Formula & Symmetry & Theory & Result \\
\hline
Pb2SeCTe5 & P3m1 & rev-vdW-DF2 & unit cell volume 258.4 Å³; number of atoms in the cell 9 \\
HfZrO3 & C2/m & MACE-MPA-0 (machine-learned potential) & unit cell volume (20 atoms) 267.6 Å³; volume per atom 13.38 Å³ \\
yttrium nickel silicide YNi2Si2 & I4/mmm & DFT-r2SCAN & unit cell volume 147.9 Å³; number of formula units Z 2 \\
xenotime YPO4 & I41/amd & revPBE+D3 & unit cell volume (24 atoms) 288.5 Å³ \\